Calculated properties

When alpha-carbon tetrafluoride [No. 15] is calculated with rVV10 (remark: doubtful: two programs disagree under rVV10), the unit cell volume is 240.6 Å³ and the number of formula units Z is 4. We ran r2SCAN meta-GGA on orthorhombic Y8Ru3Au2 [No. 65] and found that its unit cell volume is 660.1 Å³ and its number of atoms in the cell is 26. When wurtzite beryllium sulfide is calculated with r2SCAN meta-GGA, the unit cell volume (Z = 2) is 57.84 Å³ and the volume per atom is 14.46 Å³. We ran SevenNet-l3i5+D3(BJ) (machine-learned potential) on triclinic HfZrPdS6 [No. 1] and found that its unit cell volume is 182.1 Å³, its number of atoms in the cell is 9 and its volume per atom is 20.24 Å³. We ran r2SCAN meta-GGA on cubic zirconium dichloride [No. 225] and found that its unit cell volume is 253.4 Å³, its number of formula units Z is 4 and its volume per atom is 21.11 Å³. When orthorhombic Sc6MgFe2 [No. 71] is calculated with r2SCAN meta-GGA, the unit cell volume is 767.2 Å³ and the number of atoms in the cell is 36. When orthorhombic TiPt2 [No. 71] is calculated with r2SCAN meta-GGA, the unit cell volume is 91.50 Å³, the number of atoms in the cell is 6 and the volume per atom is 15.25 Å³. When Ni8SbP2 [C2/m] is calculated with r2SCAN meta-GGA, the unit cell volume is 259.8 Å³ and the number of atoms in the cell is 22. When tetragonal CdAgPO4 [No. 82] is calculated with DFT (PBEsol), the unit cell volume (14 atoms) is 218.2 Å³ and the volume per atom is 15.59 Å³. When rock-salt silver chloride is calculated with DFT (PBEsol), the unit cell volume is 162.9 Å³ and the number of formula units Z is 4. We ran r2SCAN meta-GGA on orthorhombic Be2PN3 [No. 36] and found that its unit cell volume (24 atoms) is 187.4 Å³. We ran HSE06 hybrid DFT on monoclinic CdSnZnO3 [No. 11] and found that its unit cell volume is 170.2 Å³ and its number of formula units Z is 2. We ran r2SCAN meta-GGA on Nb5C2 [C2/c] and found that its unit cell volume (Z = 4) is 414.4 Å³ and its volume per atom is 14.80 Å³. When monoclinic CsMn2SnO6 [No. 6] is calculated with DFT (PBE), the unit cell volume is 348.8 Å³, the number of formula units Z is 2 and the volume per atom is 17.44 Å³. When Y3GeN2 [P63/mmc] is calculated with r2SCAN meta-GGA, the unit cell volume is 211.7 Å³ and the number of atoms in the cell is 12. We ran PBE+U on rhombohedral SrSb2Fe2O7 [No. 155] and found that its unit cell volume (hexagonal axes, 36 atoms) is 648.4 Å³. When orthorhombic Pb3CdSSe3 [No. 44] is calculated with r2SCAN+rVV10, the unit cell volume is 430.0 Å³ and the number of atoms in the cell is 16. When cubic beryllium peroxide [No. 205] is calculated with DFT-LDA, the unit cell volume (Z = 4) is 75.26 Å³. When Cs2Ag2Te2Cl [I4/mmm] is calculated with r2SCAN meta-GGA, the unit cell volume is 475.3 Å³, the number of formula units Z is 2 and the volume per atom is 33.95 Å³. We ran EAM (force field) on trigonal Ag2CuAl [No. 156] and found that its unit cell volume (4 atoms) is 63.31 Å³. When rhombohedral LiWO2 [No. 166] is calculated with DFT (PBEsol), the unit cell volume (hexagonal axes, 12 atoms) is 106.9 Å³. We ran r2SCAN+rVV10 on hexagonal scandium bromide [No. 193] and found that its unit cell volume (Z = 2) is 249.4 Å³. We ran DFT-LDA on body-centered cubic niobium and found that its unit cell volume (2 atoms) is 33.98 Å³. We ran SG4 on SrTlAlSe4 [P4/nbm] and found that its unit cell volume (14 atoms) is 397.7 Å³.